DFT results

Task: estimate the hybrid DFT (HSE06) result for AlIn3N2P2 in Cm.
Answer: volume of the unit cell 300.7 Å³, number of formula units Z 2 and volume per atom 18.80 Å³

Q: What does r²SCAN+rVV10 give for tetragonal plumbous oxide?
A: The conventional cell volume is 79.47 Å³ and the number of atoms in the cell is 4.